Simulation summary

We ran r2SCANh on LiMg₂MnN₄ (No. 31) and found that its cell volume V (Z = 2) is 185.6 Å³.
When hexagonal titanium diboride is calculated with PET-OMat-S (machine-learned potential), the cell volume V is 25.71 Å³ and the number of formula units Z is 1.
When CdZnSeS (No. 156) is calculated with r2SCAN+rVV10, the cell volume V is 94.84 Å³ and the number of formula units Z is 1.
When CaPd₂As₂ (No. 139) is calculated with LDA, the cell volume V (Z = 2) is 180.7 Å³ and the volume per atom is 18.07 Å³.
We ran SevenNet-l3i5 (machine-learned potential) on Hf₃ZrO₈ (No. 25) and found that its cell volume V is 136.6 Å³ and its number of formula units Z is 1.
We ran r²SCAN on Cr₃C₂ (chrome carbide) (No. 63) and found that its cell volume V is 183.0 Å³ and its number of formula units Z is 4.
We ran rev-vdW-DF2 on Sn₂Ge₂S₇Se (No. 156) and found that its cell volume V is 261.1 Å³ and its number of formula units Z is 1.
We ran SOGGA on chalcopyrite CuInS2 (I-42d) and found that its cell volume V (Z = 4) is 328.3 Å³ and its volume per atom is 20.52 Å³.
We ran PET-MAD-S 1.6 (machine-learned potential) on HfZrNbN₃ (No. 156) and found that its cell volume V (6 atoms) is 69.41 Å³.
We ran r²SCAN on AuAl (No. 62) and found that its cell volume V (Z = 4) is 138.0 Å³.
We ran r²SCAN on SrCa₃S₄ (No. 123) and found that its cell volume V is 194.4 Å³ and its number of formula units Z is 1.
When Ag₃VO₄ (silver orthovanadate) (No. 121) is calculated with r2SCAN+rVV10, the cell volume V (Z = 2) is 238.6 Å³.
When Al2SnI8 (C2/m) is calculated with r2SCAN+rVV10, the cell volume V (22 atoms) is 927.7 Å³.
We ran SevenNet-l3i5 (machine-learned potential) on ZrTaNi₂Ge₄ (No. 99) and found that its cell volume V (8 atoms) is 123.5 Å³.
We ran LDA on Ta3AsP2 (P-6m2) and found that its cell volume V is 94.18 Å³ and its number of formula units Z is 1.
We ran PBE+D3(BJ) on rock-salt lanthanum monosulfide (No. 225) and found that its cell volume V (Z = 4) is 197.0 Å³.
We ran r2SCAN+rVV10 on GeWO₅ (No. 9) and found that its cell volume V is 1530 Å³ and its number of atoms in the cell is 140.
We ran LDA on Nb2CN (P-3m1) and found that its cell volume V is 127.3 Å³, its number of atoms in the cell is 12 and its volume per atom is 10.61 Å³.
We ran r²SCAN on LiMn₂BO₄ (No. 7) and found that its cell volume V (Z = 2) is 157.3 Å³ and its volume per atom is 9.830 Å³.
When Sr3LaCd4 (Im-3m) is calculated with r²SCAN, the cell volume V (16 atoms) is 512.3 Å³.
When ScInSe2 (Amm2) is calculated with r²SCAN, the cell volume V (Z = 2) is 184.1 Å³.
When Tm₂PdGe₃ (No. 191) is calculated with r²SCAN, the cell volume V is 238.3 Å³ and the number of atoms in the cell is 12.
When RuPd₈ (No. 139) is calculated with PET-OMat-S (machine-learned potential), the cell volume V is 272.7 Å³ and the number of formula units Z is 2.
When half-Heusler titanium cobalt antimonide is calculated with PET-OMAD-S (machine-learned potential), the cell volume V is 196.9 Å³ and the number of atoms in the cell is 12.